DFT results

## LaRu2GeP in I4mm, -1% biaxial strain in the (001) plane
PBEsol+DMFT results
γ_el: 5.525 mJ/(mol K²)

## AuNb₃ in Pm3̄n
DFT (PBEsol) results
directionally averaged linear coefficient of thermal expansion (CTE) at 300 K: 7.502 10⁻⁶/K
Grüneisen γ(300 K): 1.909
constant-pressure heat capacity at 300 K: 100.48 J/(mol K)
standard entropy at 298.15 K: 149.28 J/(mol K)

## NbLaS₄ in P2/c
PET-MAD, harmonic, at constant volume, on a structure that the potential relaxed and DFT didn't results
harmonic heat capacity at 298 K by a learned potential: 136.2 J/(mol K)

## GaRh₂La₅ in I4/mcm
DFT (r2SCAN) results
formation energy relative to the convex hull: 21 meV atom⁻¹
cohesive energy: 4.79 eV per atom
DOS(E_F): 0.94 per eV per atom
unrenormalised electronic heat capacity coefficient: 17.68 mJ/(mol K²)
volumetric mass density: 7.23 g/cm3